Simulation summary

rMS-RPBEl run on hexagonal MoAu3 (space group P6_3/mmc) finished: ΔHf = 0.33 eV atom⁻¹
r²SCAN run on tetragonal Sc3GaAl2 (space group P4/mmm) finished: ΔHf = -0.52 eV atom⁻¹
SevenNet-0 (machine-learned potential) run on tetragonal Fe4Pt2Pd2GaSi2Ge (space group I4mm) finished: ΔHf = -0.44 eV atom⁻¹
PBEsol run on tetragonal Cd2ZnS3 (space group I4/mmm) finished: ΔHf = -0.50 eV atom⁻¹